Simulation summary

Q: What does r2SCAN+SOC give for ordered Zn2PtIn0.5Al0.5 [#187]?
A: The average DOS within approximately ±0.2 eV of the Fermi level is 0.233 states/eV per atom.

Q: What does r²SCAN give for forsterite (Mg2SiO4) (temp. 600 K)?
A: The 50% thermal conductivity accumulation frequency is 122 cm⁻¹ and the 90% thermal conductivity accumulation frequency is 267 cm⁻¹.

Q: What does r²SCAN give for Ag10 S11 Si3 [#2]?
A: The electron effective mass is 0.30 m_e.

Task: estimate the r²SCAN result for Pt2AuTe3 [P-3m1].
Answer: density of states at the Fermi energy including spin-orbit interaction 0.38 per eV per atom

Task: estimate the r²SCAN result for Sc4InSnN2 [P-6m2].
Answer: unscreened free-electron (Drude) plasma energy 3.94 eV, minimum Drude plasma frequency over polarization directions 1.43 eV, lowest plasmon excitation energy 13.05 eV, localized surface plasmon resonance quality factor −ε1/ε2 at 633 nm 0.19, solar absorptivity of the opaque material 46 % and luminous transmittance T_lum for a 10 nm thin film 38 %

Q: What does r²SCAN give for Bi3 Cl2 K1 O4 [#63]?
A: The magnitude of the O quadrupole coupling constant is 4.46 MHz and the position of the highest-frequency peak in the oxygen NQR spectrum is 1.32 MHz.

Task: estimate the r²SCAN result for Li1 O4 P1 Zn1 [#33].
Answer: effective e33 along the optimum direction 0.18 C/m², maximum longitudinal piezoelectric strain coefficient 2.3 pC/N, largest shear piezoelectric strain coefficient 4.2 pC/N, magnitude of the hydrostatic piezoelectric coefficient dh 0.4 pC/N, maximum longitudinal g coefficient 44.8 mV m/N and maximum k_t² 0.6 %

Q: What does r²SCAN give for Co1 Te6 Ti3 [#148]?
A: The total magnetic moment per atom is 0.09 μB per atom.

Q: What does r2SCAN+rVV10 give for NbSe2Cl2 [P-1] (at 600 K)?
A: The phonon frequency below which 50% of the heat is carried for a grain size of 100 nm is 45 cm⁻¹ and the phonon frequency below which 90% of the heat is carried for a grain size of 100 nm is 87 cm⁻¹.

Task: estimate the HSE06 result for Au2 S1 [#224].
Answer: computed smallest direct gap 2.81 eV and computed E_gap with SO coupling 2.35 eV

Q: What does HSEsol give for In4GaAs4Sb [R3m]?
A: The computed E_gap is 0.00 eV.

Task: estimate the r2SCAN+U result for Mn1 O6 Pb1 Sr2 [#14].
Answer: main component Vzz of the EFG tensor at Sr -4.60 ×10²¹ V/m², asymmetry parameter η of the Sr EFG tensor 0.55, magnitude of the Sr quadrupole coupling constant 33.9 MHz, position of the highest-frequency peak in the strontium NQR spectrum 5.51 MHz, main component Vzz of the EFG tensor at Pb 1.81 ×10²¹ V/m² and asymmetry parameter η of the Pb EFG tensor 0.32

Task: estimate the r2SCAN+U result for Cd1 Cr1 F6 Rb1 [#74].
Answer: energy above the convex hull 16 meV per atom and mass density 4.34 g/cm3

Q: What does r2SCAN with HSE06 band edges give for Ni3Ge in contact with Si(001)?
A: The n-type SBH is 0.47 eV and the p-type SBH is 0.65 eV.

Q: What does r2SCAN + spin-orbit coupling give for Ca1 Ga1 Ge1 [#194] (remark: The undoped crystal's own electrons and holes change the coefficient by 10 μV/K or more up to 10²¹ per cm³ at 300 K, up to 10²¹ at 600 K and up to 10²¹ at 900 K, and the second set's often at heavier doping and lower temperature too. Those values, of which some even have their sign reversed, hang on the overlap, and on giving electrons and holes the same relaxation time. r2SCAN can close a real gap. HSE06 gives these bands no gap)?
A: The intrinsic thermopower at 600 K is -34 μV K⁻¹ and the intrinsic thermopower at 900 K is -43 μV K⁻¹.

Q: What does r²SCAN give for Co4 Ge4 Sc2 Zr1 [#71]?
A: The mass density is 7.09 g/cm3.

Task: estimate the r2SCAN with HSE06 band edges result for a F_O center in F1 O1 Y1 [#62] (remark: further charges may be stable).
Answer: unpaired electron number in the q = +1 state 0.00, unpaired electron number in the q = 0 state 1 and unpaired electron number in the q = -1 state 0.00

Task: estimate the r2SCAN+rVV10 result for Rb1 Se4 [#57].
Answer: G 5 GPa and tensile modulus 15 GPa

Q: What does r²SCAN give for Co2 Ga2 La7 [#65]?
A: The width of the hyperbolic region is 0.00 eV and the average interband dielectric loss factor ε″ over the 800–2500 nm band is 34.

Task: estimate the r2SCAN+rVV10 result for amorphous Zn28.8In16.9O54.2 (remark: a learned potential made the glass; this method failed its lab check; its conductivities tend to be low).
Answer: Allen–Feldman thermal conductivity κAF at room temperature 0.747 W m-1 K-1 and heat diffusivity at room temperature 0.286 mm²/s

Task: estimate the r²SCAN result for B3 Ni7 [#186].
Answer: imaginary dielectric function ε2 (interband only) at 0.5 eV 118, imaginary dielectric function ε2 (interband only) at 0.75 eV 67, imaginary dielectric function ε2 (interband only) at 1 eV 37, imaginary dielectric function ε2 (interband only) at 1.25 eV 28, imaginary dielectric function ε2 (interband only) at 1.5 eV 20 and imaginary dielectric function ε2 (interband only) at 2 eV 17

Q: What does r²SCAN give for N4 Pu2 U1 [#55]?
A: The 6d-projected electron count per U site in the occupied bands is 1.8, the occupied U 6d band centre relative to EF is -4.20 eV, the 5f-projected electron count per U site in the occupied bands is 2.6, the occupied U 5f band centre relative to EF is -2.34 eV, the 6d-projected electron count per Pu site in the occupied bands is 1.5 and the occupied Pu 6d band centre relative to EF is -3.61 eV.

Task: estimate the HSE06 + spin-orbit coupling result for holes in Be2 Cd1 Se3 [#43].
Answer: maximum PF/τ at room temperature with a Seebeck coefficient of at least 100 μV/K in magnitude 6.4 ×10¹⁰ W/(m K² s)

Q: What does r²SCAN give for Cu1 S4 Sc5 [#12]?
A: The G is 57.9 GPa, the tensile modulus is 145 GPa, the Poisson's coefficient ν is 0.25, the mass density is 3.87 g/cm3, the bulk modulus is 97.3 GPa and the universal anisotropy index (5G_V/GR + KV/KR − 6) is 0.72.